* cubic Ti₆PtGa (Pm-3): DFT (r2SCAN) ε″ (interband, 3 eV) 12, ε″ (interband, 5 eV) 11
* VFe4Co (P4/mmm): DFT (r2SCAN) ε″ (interband, 3 eV) 24, ε″ (interband, 5 eV) 6.4
* monoclinic Pd₂Cu₂Au (C2/m): DFT (r2SCAN) ε″ (interband, 0.5 eV) 52, ε″ (interband, 0.75 eV) 38, ε″ (interband, 1 eV) 36, ε″ (interband, 1.25 eV) 31, ε″ (interband, 1.5 eV) 25, ε″ (interband, 2 eV) 16
* monoclinic La₂Ag₃Sn₂ (C2/m): DFT (r2SCAN) ε″ (interband, 3 eV) 11, ε″ (interband, 5 eV) 7.0
* tetragonal Ta₂Ga₅ (P4/mbm): DFT (r2SCAN) ε″ (interband, 0.5 eV) 46, ε″ (interband, 0.75 eV) 45, ε″ (interband, 1 eV) 41, ε″ (interband, 1.25 eV) 32, ε″ (interband, 1.5 eV) 34, ε″ (interband, 2 eV) 23
* tetragonal MgRu₂Sn (P4/mmm): DFT (r2SCAN) ε″ (interband, 0.5 eV) 48, ε″ (interband, 0.75 eV) 17, ε″ (interband, 1 eV) 9.9, ε″ (interband, 1.25 eV) 6.5, ε″ (interband, 1.5 eV) 4.9, ε″ (interband, 2 eV) 8.1
* TiW6Cr (P4/mmm): DFT (r2SCAN) ε″ (interband, 0.5 eV) 59, ε″ (interband, 0.75 eV) 41, ε″ (interband, 1 eV) 40, ε″ (interband, 1.25 eV) 36, ε″ (interband, 1.5 eV) 32, ε″ (interband, 2 eV) 26
* tetragonal SrIrPdSn₂ (P4/nmm): DFT (r2SCAN) ε″ (interband, 0.5 eV) 62, ε″ (interband, 0.75 eV) 49, ε″ (interband, 1 eV) 46, ε″ (interband, 1.25 eV) 26, ε″ (interband, 1.5 eV) 16, ε″ (interband, 2 eV) 9.9
* cubic SrYMg₄ (F-43m): DFT (r2SCAN) ε″ (interband, 0.5 eV) 95, ε″ (interband, 0.75 eV) 95, ε″ (interband, 1 eV) 34, ε″ (interband, 1.25 eV) 23, ε″ (interband, 1.5 eV) 9.9, ε″ (interband, 2 eV) 5.3
* tetragonal La₄CeN₅ (I4): DFT (r2SCAN) ε″ (interband, 0.5 eV) 7.8, ε″ (interband, 0.75 eV) 6.7, ε″ (interband, 1 eV) 8.9, ε″ (interband, 1.25 eV) 3.4, ε″ (interband, 1.5 eV) 1.2, ε″ (interband, 2 eV) 3.3
* tetragonal LaRuRhGa₂ (I-4m2): DFT (r2SCAN) ε″ (interband, 0.5 eV) 55, ε″ (interband, 0.75 eV) 50, ε″ (interband, 1 eV) 34, ε″ (interband, 1.25 eV) 35, ε″ (interband, 1.5 eV) 30, ε″ (interband, 2 eV) 23
* tetragonal La₂MgCoAl (P4/mmm): DFT (r2SCAN) ε″ (interband, 0.5 eV) 73, ε″ (interband, 0.75 eV) 60, ε″ (interband, 1 eV) 39, ε″ (interband, 1.25 eV) 36, ε″ (interband, 1.5 eV) 25, ε″ (interband, 2 eV) 14
* Pd5Pt5Al2 (C2/m): DFT (r2SCAN) ε″ (interband, 0.5 eV) 115, ε″ (interband, 0.75 eV) 80, ε″ (interband, 1 eV) 56, ε″ (interband, 1.25 eV) 39, ε″ (interband, 1.5 eV) 31, ε″ (interband, 2 eV) 19
* hexagonal Ir₂ZnB (P6₃/mmc): DFT (r2SCAN) ε″ (interband, 3 eV) 9.0, ε″ (interband, 5 eV) 7.4
* monoclinic SrCa₂Pd₂ (C2/c): DFT (r2SCAN) ε″ (interband, 3 eV) 5.2, ε″ (interband, 5 eV) 3.3
* tetragonal BaRh₂In₂ (P4/nmm): DFT (r2SCAN) ε″ (interband, 0.5 eV) 69, ε″ (interband, 0.75 eV) 46, ε″ (interband, 1 eV) 43, ε″ (interband, 1.25 eV) 31, ε″ (interband, 1.5 eV) 24, ε″ (interband, 2 eV) 18